DFT results

r2SCAN+D4 gives brownmillerite-type Al2Ca2O5 a volume of the unit cell of 403.2 Å³ and a number of atoms in the cell of 36. r2SCAN+rVV10 predicts that zinc-blende SiGe (space group F-43m, cubic) has a volume of the unit cell of 170.3 Å³, a number of formula units Z of 4 and a volume per atom of 21.29 Å³.